Task: estimate the DFT (r2SCAN) result for tetragonal CoPt$_9$In$_2$ (P4/mmm).
Answer: quadrupole coupling size (In) 18.6 MHz and highest NQR line (In) 3.10 MHz

Measurements on unstrained MnAlGe (Cu2Sb type, P4/nmm) find a saturation moment per atom of 0.567 μB (spontaneous moment).
Q: What does TASK give for Cu2Sb-type MnAlGe (uniaxial [100] strain of +1%, laterally clamped)?
A: The net moment is 1.00 μB per atom.

Task: estimate the DFT (r2SCAN) result for orthorhombic CrAl$_2$ (Pnma) (remark: metallic, and in good metals electrons carry most of the heat).
Answer: bulk over shear modulus 1.38, longitudinal sound speed 7.05 km/s, transverse sound speed 4.28 km/s, mean sound speed 4.73 km/s, Debye temperature 574 K and minimum lattice thermal conductivity 1.4 W/(m K)

Task: estimate the r2SCAN+rVV10 result for B2S2O9 (C2).
Answer: energy above hull 0.0 meV/atom, cohesive energy 5.20 eV/atom and density 2.81 g/cm³